We ran r2SCAN meta-GGA on NaAlSbH [R-3m] and found that its average volume per atom is 22.2 Å^3/atom.